TiGe2 in contact with AlGaN2(10-10) | r2SCAN meta-GGA | interface energy 0.11 J/m2
BaIn2P2 [P21/m], holes | HSE06+SOC | thermopower S with 1e+18 carriers/cm³ at 600 K 559 uV/K | thermopower S with 1e+19 carriers/cm³ at 600 K 362 uV/K | thermopower S with 1e+20 carriers/cm³ at 600 K 176 uV/K | thermopower S with 1e+21 carriers/cm³ at 600 K 46 uV/K